We ran r²SCAN+U on CH$_3$CeO$_7$S (P4$_3$, no. 78) and found that its net magnetization is 0.1 μ_B/atom.

When NaC2O2 (P21/c) is calculated with r2SCAN meta-GGA, the distance to the convex hull is 265 meV/atom, the E$_{coh}$ per atom is 5.47 eV per atom and the crystallographic density D$_x$ is 2.17 g/cm3.

When AuAc$_4$I$_5$ (C2/m, no. 12) is calculated with r²SCAN+rVV10, the closest Au–Ac contact distance is 3.07 Å and the closest Ac–I contact distance is 3.40 Å.

When VSnMgCl$_6$ (P$\bar{3}$1c, no. 163) is calculated with r²SCAN+U, the Sn 5s electron count per atom (filled states) is 2.0, the occupied Sn 5s band center relative to the valence band maximum is -5.50 eV, the Sn 5p electron count per atom (filled states) is 1.2, the V 3d electron count per atom (filled states) is 3.6, the occupied V 3d band center relative to the valence band maximum is -0.86 eV and the Cl 3p electron count per atom (filled states) is 5.6.

When Li2Y2NpS6 (C2/m) is calculated with r2SCAN meta-GGA, the net magnetization is 0.0 μ_B/atom.

When BiOI monolayer/Pd(111) is calculated with r²SCAN+rVV10, the work of adhesion W$_{adh}$ for rigid separation is 0.888 J/m², the interlayer spacing at the contact is 2.468 Å, the contact work function is 5.320 eV and the sheet-induced vacuum level shift is -0.789 eV.

We ran r²SCAN+rVV10 on C$_{14}$H$_9$N$_3$O$_3$ (P2$_1$, no. 4) and found that its calculated E$_{gap}$ is 2.2 eV.

When VNb$_6$Tl$_2$Cl$_{18}$ (R$\bar{3}$, no. 148) (at 600 K) is calculated with r²SCAN+U, the phonon frequency below which 50% of the heat is carried is 62 cm⁻¹ and the phonon frequency below which 90% of the heat is carried is 229 cm⁻¹.